Simulation summary

Formula & Theory & Result \\
\hline
P63/mmc Ti3Al(0001) on P-3m1 HfS2(0001) & r²SCAN+rVV10 & shortest film–substrate distance 2.34 Å; dipole potential step across the interface -0.712 eV \\
SiO₂(001) [I4̄2d] covered by tetragonal Ti₅Si₄(001) & r²SCAN+rVV10 & shortest film–substrate distance 2.02 Å; dipole potential step across the interface -2.18 eV \\
orthorhombic GeS(100) covered by tetragonal TiAl₃(101) & r²SCAN+rVV10 & shortest film–substrate distance 2.35 Å; dipole potential step across the interface 0.0988 eV \\
hexagonal CdSe(101̄0) covered by hexagonal Y₅Ge₃(0001) & r²SCAN+rVV10 & shortest film–substrate distance 2.78 Å; dipole potential step across the interface -1.85 eV \\
P-6m2 WN(0001) on I4/mmm Sr4P2O(001) & r²SCAN+rVV10 & shortest film–substrate distance 2.37 Å; dipole potential step across the interface 3.22 eV \\
tetragonal AgLaOS(001) covered by orthorhombic PtSi(011) & r²SCAN+rVV10 & shortest film–substrate distance 2.15 Å \\
SiO₂(100) [P4₁2₁2] covered by half-Heusler NbFeSb(110) & r²SCAN+rVV10 & shortest film–substrate distance 1.98 Å \\
TiO₂(101) [I4₁/amd] covered by antiperovskite Ti₃InN(110) & r²SCAN+rVV10 & shortest film–substrate distance 1.85 Å; dipole potential step across the interface -1.60 eV \\
chalcopyrite AgInTe₂(001) covered by tetragonal Y₂Ge₂O₇(001) & r²SCAN+rVV10 & shortest film–substrate distance 2.14 Å \\
hexagonal AlN(112̄0) covered by L12 NbRh₃(110) & r²SCAN+rVV10 & shortest film–substrate distance 2.06 Å \\
tetragonal PbTiO₃(210) covered by rhombohedral RbLaS₂(101̄4) & r²SCAN+rVV10 & shortest film–substrate distance 2.48 Å; dipole potential step across the interface -0.31 eV \\
tetragonal GeO₂(100) covered by monoclinic Co₂Al₉(001) & r²SCAN+rVV10 & shortest film–substrate distance 1.74 Å; dipole potential step across the interface -1.65 eV \\
cubic ZnAl₂O₄(100) covered by TaN(101̄0) [P6̄m2] & r²SCAN+rVV10 & shortest film–substrate distance 1.86 Å; dipole potential step across the interface 1.43 eV \\
triclinic HfZrO₄(101) [baddeleyite (-101)] covered by hexagonal Pd₂Si(101̄0) & r²SCAN+rVV10 & shortest film–substrate distance 1.66 Å \\
tetragonal Bi₂O₂Se(103) covered by hexagonal MgB₂(101̄0) & r²SCAN+rVV10 & shortest film–substrate distance 1.37 Å; dipole potential step across the interface 0.828 eV \\
orthorhombic ZnGeN₂(120) covered by monoclinic Ni₃Sn₄(100) & r²SCAN+rVV10 & shortest film–substrate distance 1.83 Å \\
hexagonal Zr₅Al₃C(0001) covered by rhombohedral Pt₃Te₄(0001) & r²SCAN+rVV10 & shortest film–substrate distance 2.73 Å \\
tetragonal TaP(001) covered by cubic HfC(100), lattice match 2 & r²SCAN+rVV10 & shortest film–substrate distance 2.26 Å; CPD -0.384 eV \\
tetragonal AlInAs₂(001) [zincblende (100)] covered by cubic Ir(100) & r²SCAN+rVV10 & shortest film–substrate distance 2.42 Å; dipole potential step across the interface 1.83 eV \\
tetragonal Bi₂O₂Se(112) covered by D03 LaMg₃(100) & r²SCAN+rVV10 & shortest film–substrate distance 2.23 Å; dipole potential step across the interface -0.44 eV \\
chalcopyrite AgInTe₂(001) covered by tetragonal HgCdTe₂(001) [zincblende (100)] & r²SCAN+rVV10 & shortest cross-interface distance d_min 2.78 Å \\
orthorhombic Zn₂SnO₄(100) [spinel (110)] covered by monoclinic TaSb₂(001), lattice match 2 & r²SCAN+rVV10 & shortest film–substrate distance 1.84 Å; dipole potential step across the interface -1.03 eV \\
P63/m Ti3Se4(10-10) on Pna21 MgSiN2(010) & r²SCAN+rVV10 & shortest film–substrate distance 1.85 Å; dipole potential step across the interface -0.02 eV \\
cubic Cs₂GeF₆(111) covered by B2 HoMg(111) & r²SCAN+rVV10 & shortest film–substrate distance 2.34 Å; dipole potential step across the interface 2.04 eV \\